Calculations on Pb₇Ga₂ (space group No. 162) with LAK yield a unit cell volume of 291.8 Å³, a number of atoms in the cell of 9 and a volume per atom of 32.42 Å³.
Calculations on CaSc₄Ga₅ (space group No. 123) with DFT (r2SCAN) yield a unit cell volume of 197.1 Å³ and a number of formula units Z of 1.